Within DFT-r2SCAN, CaY$_2$ZrO$_6$ in R3, rhombohedral is found to have a C$_V$,m at 50 K of 24 J/(mol K), a C$_V$,m at 100 K of 79 J/(mol K), a C$_V$,m at 200 K of 161 J/(mol K), a C$_V$,m at 298 K of 200 J/(mol K), a C$_V$,m at 600 K of 235 J/(mol K) and a C$_V$,m at 1000 K of 244 J/(mol K). HfNi2Si2 in I4/mmm (-0.75% uniaxial strain along [100]) was studied in PBEsol+DMFT, where its Sommerfeld coefficient γ equals 5.690 mJ/(mol K²). a-Si$_{0.87}$B$_{0.13}$O$_{1.16}$N$_{0.52}$ was studied in r²SCAN+rVV10 (remark: a learned potential made the glass; the cells have voids), where its phonon contribution to the entropy at 300 K equals 1.48 k_B per atom and its zero-point vibrational energy (ZPVE) equals 110 meV/atom. inverse trirutile V$_2$WO$_6$ was studied in r²SCAN+U, where its C$_V$,m at 50 K equals 17.1 J/(mol K), its C$_V$,m at 100 K equals 57.6 J/(mol K), its C$_V$,m at 200 K equals 128.7 J/(mol K), its C$_V$,m at 298 K equals 167.4 J/(mol K), its C$_V$,m at 600 K equals 207.0 J/(mol K) and its C$_V$,m at 1000 K equals 217.8 J/(mol K).